Calculated properties

Cs₂BaPbBr₆ (P4/mmm, #123); MACE-MPA-0+D3(BJ) (machine-learned potential); volume of the unit cell (10 atoms) 455.4 Å³
N₃S₄Cl (P2₁/m, #11); r²SCAN+D4; cell volume 347.7 Å³; number of atoms in the cell 16
Bi₁₂MoO₂₀ (I23, #197); GGA-PBEsol; volume of the conventional unit cell 1085 Å³; number of formula units Z 2
Cu₃AsSe₄ (Fmm2, #42); r2SCAN meta-GGA; cell volume 685.4 Å³; number of formula units Z 4; volume per atom 21.42 Å³
CsF₂ (I4/mmm, #139); HISS+SOC; unit cell volume 125.6 Å³; number of atoms in the cell 6
Na5SbO5 (C2/m); GGA-PBEsol; unit cell volume (22 atoms) 289.0 Å³
Ta₂S₅ (Pbam, #55); GGA-PBE; unit-cell volume (14 atoms) 384.6 Å³
PaAsS₄ (C2, #5); r²SCAN+rVV10; cell volume (12 atoms) 303.5 Å³
Cu₂CdSe₄ (I4₁/a, #88); GGA-PBEsol; unit-cell volume 570.3 Å³; number of formula units Z 4; volume per atom 20.37 Å³
Au4SrAs2 (R-3m); GGA-PBEsol; cell volume V (hexagonal axes, 21 atoms) 425.5 Å³; volume per atom 20.26 Å³
Zn₁₂Sn₁₂As₆P₁₇N (P1, #1); r²SCANh; unit cell volume 1088 Å³; number of atoms in the cell 48
Rb₂LaCo₄Ge₄ (I4/mmm, #139); r²SCAN+rVV10; cell volume V (Z = 2) 541.9 Å³
Tc₂PdAl₂ (I4/mmm, #139); GGA-PBE; unit cell volume 142.1 Å³; number of formula units Z 2; volume per atom 14.21 Å³
MgCdSeTe (R3m, #160); HSE06 hybrid DFT; cell volume (hexagonal axes) 370.0 Å³; number of formula units Z 3; volume per atom 30.83 Å³
cubic trihafnium tetranitride (I4̄3d, #220); PET-MAD-S 1.6 (machine-learned potential); unit cell volume (Z = 4) 302.7 Å³
Hf₂Sb₃Te (Pnnm, #58); r2SCAN meta-GGA; conventional cell volume 590.4 Å³; number of formula units Z 4
B2 PdAl; GGA-PBEsol; unit cell volume 28.17 Å³; number of formula units Z 1; volume per atom 14.08 Å³
NiCuAl₆ (P6̄m2, #187); DFT-LDA; conventional cell volume (8 atoms) 115.4 Å³; volume per atom 14.43 Å³
Cu2NiF6 (C2/m); r²SCAN+U; unit-cell volume 201.6 Å³; number of atoms in the cell 18
CuAl (P6̄m2, #187); r2SCAN meta-GGA; volume of the unit cell 26.54 Å³; number of formula units Z 1
Au₃AgNi₂ (P4/mmm, #123); GGA-PBEsol; volume of the conventional unit cell (Z = 1) 88.12 Å³; volume per atom 14.69 Å³
montroydite (mercury oxide) (Pnma, #62); vdW-DF-cx (remark: doubtful: it relaxed to a cell whose proportions differ from the given one's by over 8%); conventional cell volume (8 atoms) 120.8 Å³; volume per atom 15.10 Å³
RbYbSe₂ (R3̄m, #166); r2SCAN meta-GGA; unit cell volume (hexagonal axes, 12 atoms) 354.9 Å³; volume per atom 29.58 Å³
RbInAl2Cl8 (R-3); r²SCAN+rVV10; unit-cell volume (hexagonal axes) 1038 Å³; number of atoms in the cell 36
Ti₄CSe (F222, #22); GGA-PBEsol; cell volume V 389.8 Å³; number of formula units Z 4
tin(IV) selenide (Fd3̄m, #227); PET-OMAD-S (machine-learned potential); cell volume (Z = 16) 1249 Å³; volume per atom 26.02 Å³
K₂BaIrO₅ (Immm, #71); SG4; unit cell volume (18 atoms) 282.0 Å³
GeSi2O6 (C222); MACE-MPA-0 (machine-learned potential); cell volume (Z = 2) 267.0 Å³; volume per atom 14.83 Å³
Ag₂GaAl₂ (P3̄m1, #164); DFT-LDA; cell volume 86.30 Å³; number of atoms in the cell 5; volume per atom 17.26 Å³
Dy₃FeGaSe₇ (P6₃, #173); GGA-PBE; unit cell volume (24 atoms) 564.5 Å³
C14 TaMn₂; BEEF-vdW; volume of the conventional unit cell (Z = 4) 160.7 Å³
CrUS₄ (P2/m, #10); r²SCAN+rVV10; unit cell volume 134.8 Å³; number of atoms in the cell 6